Compound & Symmetry & Theory & Result \\
\hline
LiAuO2 & Cmcm & PET-OMat-S (machine-learned potential) & conventional cell volume (16 atoms) 211.7 Å³ \\
TaZn3 & P-6m2 & r²SCAN & conventional cell volume 61.85 Å³; number of formula units Z 1; volume per atom 15.46 Å³ \\
antifluorite Na2Te & - & PBEsol+D3(BJ) & conventional cell volume 356.8 Å³; number of formula units Z 4 \\
Hf4Al2CN & P-3m1 & r²SCAN & conventional cell volume (8 atoms) 128.5 Å³ \\
Au2Ag2Ga & C2/c & HSE & conventional cell volume 345.4 Å³; number of atoms in the cell 20 \\
RbFe2Se3 & Cmcm & r²SCAN & conventional cell volume 651.6 Å³; number of atoms in the cell 24; volume per atom 27.15 Å³ \\
NaGdO2 & I41/amd & r²SCAN & conventional cell volume 226.6 Å³; number of formula units Z 4 \\
NbC & Pm-3m & r²SCAN & conventional cell volume 83.51 Å³; number of atoms in the cell 6 \\